Computed values

When MgCd2Te3 (space group #6) is calculated with mBEEF, the conventional cell volume (Z = 2) is 418.1 Å³.

When Y3C2 (space group P-3m1) is calculated with r2SCAN, the conventional cell volume is 106.4 Å³, the number of formula units Z is 1 and the volume per atom is 21.28 Å³.

When gamma-Y2Si2O7 is calculated with r2SCAN, the conventional cell volume is 283.8 Å³ and the number of formula units Z is 2.

We ran r2SCAN+U+rVV10 on Cs3RbCo2Br8 (space group #164) and found that its conventional cell volume is 546.8 Å³, its number of formula units Z is 1 and its volume per atom is 39.06 Å³.

We ran SevenNet-0 (machine-learned potential) on SrMgGa4 (space group P6/mmm) and found that its conventional cell volume (6 atoms) is 132.1 Å³.

We ran r2SCAN+SOC on V3Au2 (space group I4/mmm) and found that its conventional cell volume is 147.7 Å³ and its number of atoms in the cell is 10.

When PdCuAuSn (space group #25) is calculated with r2SCAN, the conventional cell volume (Z = 2) is 131.0 Å³.

We ran SG4 on alpha′-Ag3In and found that its conventional cell volume is 70.89 Å³ and its number of formula units Z is 1.

When Bi2AsSeCl (space group #119) is calculated with PET-OMat-S (machine-learned potential), the conventional cell volume (Z = 2) is 284.6 Å³.

We ran PET-OMat-S (machine-learned potential) on NiO (space group Fm-3m) (remark: not the ground state) and found that its conventional cell volume (8 atoms) is 75.45 Å³.

We ran r2SCAN on NbP2 (space group C2/m) and found that its conventional cell volume is 193.1 Å³ and its number of formula units Z is 4.

When CaCu4In8 (space group #139) is calculated with r2SCAN, the conventional cell volume (Z = 2) is 521.8 Å³.

We ran PBEsol on Be3Al2Si6O18 (space group P6/mcc) and found that its conventional cell volume is 683.2 Å³ and its number of atoms in the cell is 58.

We ran LDA on bcc Ag and found that its conventional cell volume is 32.28 Å³ and its number of atoms in the cell is 2.

When LaBiS3 (space group P3m1) is calculated with PBE, the conventional cell volume is 132.7 Å³, the number of atoms in the cell is 5 and the volume per atom is 26.54 Å³.

We ran r2SCAN on Ca2FeGaO5 (space group #46) and found that its conventional cell volume (36 atoms) is 441.7 Å³.

We ran r2SCAN+rVV10 on LiMgPdSb (space group #216) and found that its conventional cell volume is 272.0 Å³, its number of formula units Z is 4 and its volume per atom is 17.00 Å³.

We ran PBEsol on Sr3CaFePtO8 (space group #38) and found that its conventional cell volume (Z = 2) is 365.8 Å³.

When V2ZnO (space group #63) is calculated with r2SCAN, the conventional cell volume is 177.2 Å³ and the number of formula units Z is 4.

We ran PET-OMAD-S (machine-learned potential) on Ag3Ge (space group #221) and found that its conventional cell volume is 67.39 Å³, its number of atoms in the cell is 4 and its volume per atom is 16.85 Å³.

We ran r2SCAN on Ge(TeO3)2 (space group #14) and found that its conventional cell volume is 276.1 Å³ and its number of atoms in the cell is 18.

We ran r2SCAN on Ga2AlBN4 (space group #111) and found that its conventional cell volume (Z = 1) is 76.92 Å³.

We ran SevenNet-l3i5 (machine-learned potential) on B6AsP2Sb3 (space group #157) and found that its conventional cell volume is 179.0 Å³ and its number of atoms in the cell is 12.

We ran r2SCAN+U on Cs2NiO3 (space group #15) and found that its conventional cell volume is 457.4 Å³ and its number of formula units Z is 4.